Simulation summary

| crystal | space group | functional | result | experiment |
|---|---|---|---|---|
| Nd₃Si₂O₈Cl | #15 | DFT-r2SCAN | constant-volume heat capacity at 50 K 49 J/(mol K); constant-volume heat capacity at 100 K 119 J/(mol K); constant-volume heat capacity at 200 K 206 J/(mol K); constant-volume heat capacity at 298 K 255 J/(mol K); constant-volume heat capacity at 600 K 315 J/(mol K); constant-volume heat capacity at 1000 K 336 J/(mol K) | - |
| VSnS3Se | Ima2 | PBEsol+DMFT | Sommerfeld coefficient γ 28.614 mJ/(mol K²) | - |
| Ti₂Mn₃Ge | #166 | DFT-r2SCAN | hull distance 79 meV atom⁻¹; atomization energy per atom 4.09 eV atom⁻¹; DOS at EF 0.63 per eV per atom; γ_band 9.00 mJ/(mol K²); ρ 6.47 g cm⁻³ | - |
| Cs5Sr | Cmmm | DFT-r2SCAN | hull distance 75 meV atom⁻¹; atomization energy per atom 0.79 eV atom⁻¹; DOS at EF 0.85 per eV per atom; γ_band 11.94 mJ/(mol K²); ρ 1.98 g cm⁻³ | - |
| AuAs2 | C2/c | DFT-r2SCAN | hull distance 5 meV atom⁻¹; atomization energy per atom 3.09 eV atom⁻¹; DOS at EF 0.39 per eV per atom; γ_band 2.73 mJ/(mol K²); ρ 8.78 g cm⁻³; heat of formation with spin-orbit effects included -0.036 eV atom⁻¹ | - |
| Ti₂AlC MAX phase | #194 | r2SCAN+DMFT at 600 K with a fixed double counting, paramagnetic | charge gap of the paramagnetic DMFT solution 0.0 eV; effective mass enhancement from dynamical mean-field theory 1.11; DMFT Sommerfeld coefficient per mole of formula units 3.1 mJ/(mol K²); highest DMFT-calculated instantaneous local moment along the quantization axis 1.54 μB; largest long-time local moment (z component, paramagnetic DMFT) 0.07 μB | band gap = 0 eV (MAX phase, a metal, no gap), Sommerfeld coefficient = 4.6 mJ/(mol K²) (MAX phase, low-temperature heat capacity) |
| TiNbMoCo | #44 | PBEsol+DMFT | Sommerfeld coefficient γ 14.616 mJ/(mol K²) | - |
| FrCuNiF₆ | #74 | r2SCAN+U | hull distance 0.0 meV atom⁻¹; DOS at EF 0.08 per eV per atom; γ_band 1.71 mJ/(mol K²); ρ 5.68 g cm⁻³; heat of formation with spin-orbit effects included -2.274 eV atom⁻¹ | - |
| Ag2BiTe3 | P21/m | r2SCAN+rVV10 | hull distance 122 meV atom⁻¹; atomization energy per atom 2.76 eV atom⁻¹; DOS at EF 0.43 per eV per atom; γ_band 6.06 mJ/(mol K²); ρ 7.59 g cm⁻³; heat of formation with spin-orbit effects included -0.004 eV atom⁻¹ | - |
| Li₄Np₃TiS₈ | #166 | DFT-r2SCAN | hull distance 61 meV atom⁻¹; atomization energy per atom 4.78 eV atom⁻¹; DOS at EF 0.10 per eV per atom; γ_band 3.7 mJ/(mol K²); ρ 5.33 g cm⁻³; heat of formation with spin-orbit effects included -1.765 eV atom⁻¹ | - |
| La6Si2C | P21/c | DFT-r2SCAN | hull distance 8 meV atom⁻¹; atomization energy per atom 4.97 eV atom⁻¹; DOS at EF 0.58 per eV per atom; γ_band 12.33 mJ/(mol K²); ρ 5.51 g cm⁻³ | - |
| MnCu₂Zn₈ | #2 | DFT-r2SCAN | hull distance 61 meV atom⁻¹; atomization energy per atom 2.11 eV atom⁻¹; DOS at EF 0.29 per eV per atom; γ_band 7.6 mJ/(mol K²); ρ 7.93 g cm⁻³ | - |
| BaRh₅P₂ | #71 | DFT-r2SCAN | hull distance 15 meV atom⁻¹; atomization energy per atom 5.23 eV atom⁻¹; DOS at EF 0.35 per eV per atom; γ_band 6.72 mJ/(mol K²); ρ 9.04 g cm⁻³ | - |
| Rh | P63/mmc | DFT-r2SCAN | wavenumber of the lowest-lying optical phonon at the Brillouin zone centre (negative if imaginary) 91.26 cm^-1; average linear CTE at room temperature 8.269 10⁻⁶/K; CTE perpendicular to c at room temperature 7.983 10⁻⁶/K; αc at room temperature 8.841 10⁻⁶/K; heat-capacity-weighted average of the mode Grüneisen parameters at room temperature 2.375; isobaric heat capacity at room temperature 24.96 J/(mol K) | Rh (Fm-3m): linear thermal expansion coefficient = 8.28 10⁻⁶/K (273 to 373 K), Grüneisen parameter = 2.32 (298 K, thermal expansion); Rh (fcc, Fm-3m): linear thermal expansion coefficient = 8.5 10⁻⁶/K (293 to 373 K), heat capacity = 5.98 cal/(mol K) (298 K); Rh (phase not stated): linear thermal expansion coefficient = 8.5 10⁻⁶/K (313 K, semi-fused) |
| Cs₃K₂ScF₉ | #164 | DFT-r2SCAN | hull distance 61 meV atom⁻¹; atomization energy per atom 4.18 eV atom⁻¹; DOS at EF 0.43 per eV per atom; γ_band 15.3 mJ/(mol K²); ρ 3.71 g cm⁻³ | - |
| CuMnHfS₄ | #74 | DFT-r2SCAN | hull distance 2 meV atom⁻¹; atomization energy per atom 4.79 eV atom⁻¹; DOS at EF 0.08 per eV per atom; γ_band 1.40 mJ/(mol K²); ρ 5.29 g cm⁻³; heat of formation with spin-orbit effects included -1.178 eV atom⁻¹ | - |